{"compound": "CIn₂Pu₆", "space_group": "Fm3̄m", "method": "DFT-r2SCAN", "unit-cell volume [Å³]": 904.7, "number of formula units Z": 4}